Calculated properties

Task: estimate the r2SCAN meta-GGA result for ilmenite-type CaSnO3.
Answer: unit cell volume (hexagonal axes, Z = 6) 401.1 Å³

Q: What does PET-OMat-S (machine-learned potential) give for rutile VO2 (space group P4_2/mnm, No. 136) (remark: doubtful: it relaxed to a cell whose proportions differ from the given one's by over 8%)?
A: The unit cell volume (Z = 2) is 61.81 Å³.

Q: What does DFT (PBEsol) give for RbBiSTe (space group R3m)?
A: The unit cell volume (hexagonal axes) is 390.8 Å³ and the number of atoms in the cell is 12.

Q: What does HSE06 hybrid DFT give for monoclinic PdPt5 (space group C2/m, No. 12)?
A: The unit cell volume (12 atoms) is 180.8 Å³ and the volume per atom is 15.07 Å³.

Q: What does DFT-LDA give for cubic TaW2Mo (space group F-43m, No. 216)?
A: The unit cell volume (16 atoms) is 250.0 Å³.

Q: What does r2SCANh give for tetragonal LiBaNbS4 (space group I-4, No. 82)?
A: The unit cell volume (14 atoms) is 380.1 Å³.

Task: estimate the MACE-MPA-0 (machine-learned potential) result for orthorhombic CdHg3STe3 (space group Amm2, No. 38).
Answer: unit cell volume 547.8 Å³ and number of formula units Z 2

Q: What does Stillinger-Weber (force field) give for trigonal Zn2SeTe (space group P3m1, No. 156)?
A: The unit cell volume is 102.5 Å³, the number of formula units Z is 1 and the volume per atom is 25.64 Å³.